Computed values

| Formula | Symmetry | Method | Unit cell volume (16 atoms) [Å³] | Volume per atom [Å³] |
|---|---|---|---|---|
| YGaN2 | Pna21, #33 | r²SCAN | 229.0 | 14.31 |